Calculated properties

When Na2CdZrS4 (space group P2/m) is calculated with r2SCAN, the hole mass (along b) is 0.32 m_e, the hole mass (along a) is 1.2 m_e and the hole mass (normal to the ab plane) is 31 m_e.
When Pb2SeTe (space group #156) is calculated with SG4, the volume is 38.5 Å³ per atom.
When BaSeF (space group #12) is calculated with r2SCAN+rVV10, the rms displacement at 298 K (Ba, a) is 0.098 Å, the rms displacement at 298 K (Ba, b) is 0.098 Å, the rms displacement at 298 K (Ba, c) is 0.118 Å, the rms displacement at 298 K (Se, a) is 0.112 Å, the rms displacement at 298 K (Se, b) is 0.124 Å and the rms displacement at 298 K (Se, c) is 0.124 Å.
We ran r2SCAN on Y5MgGa4 (space group P4/mmm) and found that its plasma frequency is 3.12 eV, its rms Fermi velocity is 4.27 ×10⁵ m/s, its resistivity times mean free path is 24.3 ×10⁻¹⁶ Ω m², its lowest plasma frequency is 2.41 eV, its highest plasma frequency is 3.42 eV and its resistivity times mean free path along best axis is 20.2 ×10⁻¹⁶ Ω m².
We ran r2SCAN+D4 on Lu2Te3 (space group R-3m) and found that its formation energy is -1.49 eV per atom.
When hole carriers in TeSe3O (space group #1) is calculated with r2SCAN + spin-orbit coupling (remark: The undoped crystal's own electrons and holes change the coefficient by 10 μV/K or more up to 10¹⁸ per cm³ at 900 K, and the second set's often at heavier doping and lower temperature too. Those values hang on the gap, and on giving electrons and holes the same relaxation time. r2SCAN usually makes a gap too narrow. HSE06 gives these bands a gap of 1.70 eV), the Seebeck coefficient at 300 K (doping 1e+18 per cm³) is 513 μV/K, the Seebeck coefficient at 300 K (doping 1e+19 per cm³) is 318 μV/K, the Seebeck coefficient at 300 K (doping 1e+20 per cm³) is 143 μV/K and the Seebeck coefficient at 300 K (doping 1e+21 per cm³) is 43 μV/K.
When a Bi-on-Te antisite (Bi(Te)) in monoclinic Bi2Te4O11 (site 4e at 0.18 0.64 0.07) is calculated with r2SCAN with HSE06 band edges, the unpaired electrons (charge 0) is 1 and the unpaired electrons (charge -1) is 0.00.
When FrLuSe2 (space group R-3m) (+1.6% biaxial strain in the (10-10) plane) is calculated with HSE06, the calculated band gap is 2.52 eV.
We ran r2SCAN on Sc6GeAs3S2 (space group #12) and found that its unscreened plasma energy of free electrons is 3.33 eV, its least unscreened plasma energy over polarisations is 3.24 eV, its lowest plasmon is 17.94 eV, its sunlight absorbed by an opaque piece is 60 %, its daylight through a 10 nm film is 36 % and its width of hyperbolic range is 0.00 eV.
When ErAgW2O8 (space group C2/m) is calculated with r2SCAN (remark: 4f levels left out), the energy above hull is 0.0 meV/atom, the density is 8.54 g/cm³ and the formation energy with spin-orbit coupling is -2.464 eV/atom.
We ran r2SCAN shifted to the HSE06 gap on K3Cm(AsO4)2 (space group P21/m) and found that its onset of direct absorption at 1 per μm is 5.98 eV, its calculated onset above band gap is 0.38 eV, its onset of direct absorption at 10 per μm is 6.94 eV, its direct absorption at 589 nm is 0.00 per μm and its efficiency of an ideal solar cell 0.5 μm thick by direct absorption is 0.0 %.
When MnGa2Si3 (space group Pmm2) is calculated with r2SCAN, the magnetic moment is 0.05 μB per atom.
We ran HSE12 on the Ag2CaLi2P2(10-11) surface (space group #166) (7.3 Å film) (remark: doubtful: this k-mesh is coarse for a metal) and found that its surface electron affinity is 2.57 eV.
We ran r2SCAN+U on V6CuO15 (space group #1) and found that its shear modulus is 44.9 GPa, its Young's modulus is 115 GPa, its Poisson ratio is 0.29, its density is 3.86 g/cm³ and its hydrostatic bulk modulus is 82.5 GPa.
We ran r2SCAN+rVV10 on AgMg2SnSe4 (space group I-42m) and found that its magnetic moment is 0.10 μB per atom.
We ran r2SCAN on Zn2PtSr3 (space group #62) and found that its resistivity times mean free path along worst axis is 49.8 ×10⁻¹⁶ Ω m².